Calculated properties

crystal	symmetry	method	result
AgCdVO₄ (silver cadmium vanadium oxide)	Pnma	PBE	volume of the unit cell 390.9 Å³; number of formula units Z 4
BaAuGa₂Si (barium gold gallium silicide)	I4mm	WC	volume of the unit cell 214.6 Å³; number of atoms in the cell 10